DFT results

With r2SCAN+rVV10, we obtain for Ba₂InO₃F (P4/nmm, No. 129) a total spin moment per formula unit of 0.00 μB.
Calculations on RbSrBi (Pnma, No. 62) with r2SCAN meta-GGA yield a net magnetisation of 0.00 μB per formula unit.
With r2SCAN meta-GGA, we obtain for Ti₄MoAl (Cmmm, No. 65) a net magnetic moment of 0.00 μB/formula unit.
With r2SCAN meta-GGA, we obtain for LuMn₄Be₁₀SiAs₉ (Cm, No. 8) a total spin moment per formula unit of 0.00 μB.
Calculations on BaYAgTe₃ (Cmcm, No. 63) with HSEsol yield a net magnetic moment of 0.00 μB per formula unit.
With r2SCAN+rVV10, we obtain for Cu₃ScO₃ (P1̄, No. 2) a net magnetic moment of 0.00 μB/formula unit.
Calculations on Nb₃Ir₃As₄ (R3m, No. 160) with r2SCAN meta-GGA yield a total magnetic moment of 0.00 μB per formula unit.
Calculations on Cu3Au-type VIr₃ with DFT (PBE) yield a net moment of 0.00 μB/formula unit.
Calculations on CoRu₂Sb (P4/mmm, No. 123) with AM05 (remark: not the ground state) yield a total spin moment of 1.83 μB per formula unit.
Calculations on Li2CuN (P-3m1) with r2SCAN meta-GGA yield a magnetic moment of 0.00 μB/formula unit.
Calculations on RbZnMnF₆ (Imma, No. 74) with PBE+U yield a magnetic moment of 0.00 μB per formula unit.
Calculations on KNaLiAs (R3m, No. 160) with DFT (PBEsol) yield a total spin moment of 0.00 μB/formula unit.
Calculations on Ni₄IrPd (P4/mmm, No. 123) with r2SCAN meta-GGA yield a net moment per formula unit of 4.0 μB.
Calculations on CePt₃ (Pm3̄m, No. 221) with r2SCAN meta-GGA yield a net moment per formula unit of 0.00 μB.
With optPBE-vdW, we obtain for CeAgAs2 (P4/nmm) a total magnetic moment of 0.36 μB/formula unit.
With r2SCAN+rVV10, we obtain for CoSn₃F₃ (Im3̄, No. 204) a magnetic moment of 0.00 μB/formula unit.